Calculations on zircon-type LuVO4 (space group I41/amd) with HSE06+D3 yield a magnetic moment of 0.00 μB per formula unit. Calculations on orthorhombic MnTe (space group Cmc21) with LDA (VWN) yield a magnetic moment of 0.00 μB per formula unit. With PBEsol, we obtain for hexagonal DyRhBi (space group P-62m) (remark: 4f moments left out) a magnetic moment of 0.00 μB per formula unit. Calculations on rhombohedral Ti2Nb2CrN5 (space group R3m) with PBEsol (remark: another spin order may be lower) yield a magnetic moment of 2.13 μB per formula unit. Calculations on L12 VPd3 with rSCAN (remark: doubtful: the cells may be in different spin or electronic states, so their differences needn't come from the stated change; other calculations of this phase find no net moment) yield a magnetic moment of 1.39 μB per formula unit. With r2SCAN+U, we obtain for monoclinic Cs4NpBr7 (space group C2/m) a magnetic moment of 4.00 μB per formula unit. Calculations on triclinic K4MgP14 (space group P1) with r2SCAN yield a magnetic moment of 0.00 μB per formula unit. Calculations on triclinic C12H36Cl12O6S6Tc3 (space group P-1) with BEEF-vdW (remark: another spin order may be lower) yield a magnetic moment of 9.0 μB per formula unit. Calculations on monoclinic KC2O3F3 (space group Cm) with r2SCAN yield a magnetic moment of 0.00 μB per formula unit. Calculations on NiCo(PO4)2 (space group P21/m) with r2SCAN+U yield a magnetic moment of 0.00 μB per formula unit. Calculations on DyFe2Si2 (space group I4/mmm) with r2SCAN (remark: 4f moments left out) yield a magnetic moment of 5.01 μB per formula unit. With r2SCAN, we obtain for orthorhombic Co3B (space group Cmcm) a magnetic moment of 4.31 μB per formula unit. Calculations on Ag2CdGeTe4 (space group I-4) with r2SCAN+rVV10 yield a magnetic moment of 0.00 μB per formula unit. With r2SCAN, we obtain for orthorhombic perovskite BaPbO3 a magnetic moment of 0.00 μB per formula unit. With HSEsol, we obtain for RuCuBi2O6 (space group R3) (remark: not the ground state) a magnetic moment of 3.0 μB per formula unit. Calculations on cubic NbCo2Ge (space group Fm-3m) with LDA yield a magnetic moment of 1.40 μB per formula unit. With r2SCAN+rVV10, we obtain for cubic K4GeSe4 (space group P-43n) a magnetic moment of 0.00 μB per formula unit. Calculations on GaSn2Bi (space group R3m) with r2SCAN+rVV10 yield a magnetic moment of 0.00 μB per formula unit. With SCAN+rVV10, we obtain for MnCo4Pd (space group P3m1) (remark: another spin order may be lower) a magnetic moment of 10.82 μB per formula unit. Calculations on cubic La3Pt3Bi4 (space group I-43d) with r2SCAN+rVV10 yield a magnetic moment of 0.00 μB per formula unit. With r2SCAN, we obtain for rhombohedral NaTl6In7S14 (space group R-3) a magnetic moment of 0.00 μB per formula unit. Calculations on rhombohedral Cs2K2BeP2 (space group R-3m) with r2SCAN+rVV10 yield a magnetic moment of 0.00 μB per formula unit. With r2SCAN+rVV10, we obtain for CuInSnS4 (space group P4322) a magnetic moment of 0.00 μB per formula unit. Calculations on cubic Fe4P (space group Pm-3m) with LDA (remark: another spin order may be lower) yield a magnetic moment of 8.84 μB per formula unit.